DFT results

At the r2SCAN+U level, Ni$_{2}$CrO$_{5}$ in I4$_{1}$/amd shows a cell volume of 370.9 Å³, a number of formula units Z of 4 and a volume per atom of 11.59 Å³.
At the r2SCAN+rVV10 level, K$_{2}$Pb$_{2}$S$_{3}$ in I2$_{1}$3 shows a cell volume (28 atoms) of 835.0 Å³.
At the r2SCAN+rVV10 level, Sc3AsSe6 in C2/c shows a cell volume of 1954 Å³, a number of atoms in the cell of 80 and a volume per atom of 24.43 Å³.
At the r²SCAN level, PbBrF in C2/m shows a cell volume of 314.4 Å³, a number of atoms in the cell of 12 and a volume per atom of 26.20 Å³.
According to r²SCAN, Hf4ZrCo5 in P4/mmm (remark: doubtful) has a cell volume (10 atoms) of 160.5 Å³.
According to r²SCAN, Al3BN3P in Cm has a cell volume of 180.1 Å³ and a number of formula units Z of 2.
At the r²SCAN level, Li$_{3}$AcAs$_{2}$ in C2/m shows a cell volume of 246.5 Å³ and a number of atoms in the cell of 12.
According to DFT-LDA, AgBiAsCl in R3m has a cell volume (hexagonal axes) of 279.5 Å³, a number of atoms in the cell of 12 and a volume per atom of 23.29 Å³.
According to MACE-MPA-0 (machine-learned potential), PbCaTiZrO$_{6}$ in F$\bar{4}$3m has a cell volume of 534.5 Å³, a number of atoms in the cell of 40 and a volume per atom of 13.36 Å³.
According to r²SCAN, LiNbO3-type magnesium metastannate has a cell volume (hexagonal axes, Z = 6) of 333.6 Å³.
At the HSE06+D3(BJ) level, 1T-TaS2 in P-3m1 shows a cell volume of 53.88 Å³ and a number of formula units Z of 1.
At the PET-OMat-S (machine-learned potential) level, Zr$_{3}$Ga$_{4}$ in Immm shows a cell volume of 266.0 Å³ and a number of formula units Z of 2.
At the GGA-PBE level, wurtzite CuI in P63mc shows a cell volume (Z = 2) of 112.4 Å³ and a volume per atom of 28.10 Å³.
According to r2SCAN+D3(BJ), V$_{4}$SeS$_{3}$Te$_{4}$ in Cm has a cell volume of 525.5 Å³ and a number of formula units Z of 2.
According to GGA-PBE, GaAl$_{2}$P$_{2}$As in Imm2 has a cell volume of 260.9 Å³ and a number of formula units Z of 2.
At the GGA-PBEsol level, La2Al3Si in Pmm2 shows a cell volume (6 atoms) of 140.7 Å³.
At the r²SCAN level, Li3Mn2RhP3 in P4/nmm shows a cell volume of 285.5 Å³ and a number of formula units Z of 2.
At the rev-vdW-DF2 level, In$_{2}$AlB$_{3}$P$_{6}$ in P$\bar{6}$ shows a cell volume (12 atoms) of 247.8 Å³.
At the r2SCAN+U level, InWO4 in Cmmm shows a cell volume of 145.3 Å³ and a number of atoms in the cell of 12.
According to PW91, ordered Sn$_{0.4}$Ge$_{0.2}$Si$_{0.4}$ in R3m has a cell volume (hexagonal axes) of 828.7 Å³ and a number of atoms in the cell of 30.
According to r²SCAN, Sr$_{3}$Pd$_{2}$Ga$_{4}$ in C2/m has a cell volume (Z = 2) of 446.9 Å³.
According to r2SCAN0+SOC, HgBe$_{7}$S$_{5}$Se$_{3}$ in P3m1 has a cell volume of 263.7 Å³ and a number of formula units Z of 1.
At the r²SCAN level, Rb2BiSbF8 in P21 shows a cell volume (Z = 2) of 409.0 Å³ and a volume per atom of 17.04 Å³.
At the r2SCAN+rVV10 level, Li$_{6}$Zn$_{2}$In$_{4}$Ga$_{8}$Se$_{12}$S$_{5}$ in P$\bar{3}$m1 shows a cell volume (37 atoms) of 844.0 Å³.